1. monoclinic Ge1 Hf3 Si3 Zr1 [Pm]: DFT (r2SCAN) volume of the unit cell (8 atoms) 138.4 Å³